Simulation summary

Task: estimate the r2SCAN result for ZnCN2 in I-42d.
Answer: energy above hull 0.0 meV/atom, cohesive energy 4.81 eV/atom and density 3.35 g/cm³

Task: estimate the r2SCAN result for zircon-type PbThV$_2$O$_8$ in I-4m2.
Answer: energy above hull 0.0 meV/atom, cohesive energy 6.22 eV/atom, density 6.16 g/cm³ and formation energy with spin-orbit coupling -2.790 eV/atom

Task: estimate the r²SCAN+U+rVV10 result for RbTl$_2$MoBr$_6$ in P2$_1$/c.
Answer: energy above hull 23 meV/atom, density 5.31 g/cm³ and formation energy with spin-orbit coupling -1.097 eV/atom

Q: What does r²SCAN+U give for Co$_3$OF$_5$ in Amm2?
A: The energy above hull is 44 meV/atom and the density is 4.71 g/cm³.